Computed values

At the DFT-HSE06 level, NbSr<sub>2</sub>O<sub>4</sub> (I4/mmm) shows a volume of the conventional unit cell (Z = 2) of 203.0 Å³. According to SevenNet-0 (machine-learned potential), VCoSe<sub>4</sub> (Cmmm) has a volume of the conventional unit cell (12 atoms) of 231.8 Å³ and a volume per atom of 19.32 Å³. At the DFT-r2SCAN level, CoB (Pnma) shows a volume of the conventional unit cell (8 atoms) of 60.40 Å³. At the DFT-r2SCAN level, HgSr<sub>3</sub>Sb<sub>2</sub>O<sub>9</sub> (P-3m1) shows a volume of the conventional unit cell of 211.8 Å³ and a number of atoms in the cell of 15. According to PET-MAD-S 1.6 (machine-learned potential), SnSiGe2 (R3m) has a volume of the conventional unit cell (hexagonal axes) of 300.1 Å³ and a number of atoms in the cell of 12. At the DFT-PBEsol level, Al<sub>5</sub>IrCo<sub>3</sub>Fe<sub>4</sub>Si<sub>3</sub> (R3m) shows a volume of the conventional unit cell (hexagonal axes, Z = 3) of 533.8 Å³. At the DFT-HSE06 level, Sr<sub>2</sub>NH (R-3m) shows a volume of the conventional unit cell (hexagonal axes) of 237.3 Å³, a number of atoms in the cell of 12 and a volume per atom of 19.78 Å³. At the DFT-r2SCAN level, Ti2NbGa (Fm-3m) shows a volume of the conventional unit cell of 261.1 Å³ and a number of atoms in the cell of 16. According to r2SCAN+U, Ti<sub>3</sub>HfO<sub>5</sub> (P2<sub>1</sub>/c) has a volume of the conventional unit cell (Z = 8) of 827.3 Å³. According to DFT-r2SCAN, Pt2Si (P-62m) has a volume of the conventional unit cell (9 atoms) of 131.0 Å³. According to DFT-r2SCAN, Ga<sub>2</sub>Pd (Fm-3m) has a volume of the conventional unit cell of 207.4 Å³ and a number of formula units Z of 4. According to DFT (LDA), Ti2Ga (P63/mmc) has a volume of the conventional unit cell of 90.24 Å³ and a number of formula units Z of 2.